Simulation summary

- inverse Heusler Mn2RuGa: DFT (r2SCAN) total magnetic moment per formula unit 0.00 μB
- NaSr3Bi4I2 (I4/mmm): rev-vdW-DF2 magnetic moment per formula unit 0.00 μB